First-principles data

GGA-PBEsol gives Rb$_{2}$LiBi [Cmcm, No. 63] a unit-cell volume of 641.8 Å³ and a number of formula units Z of 4.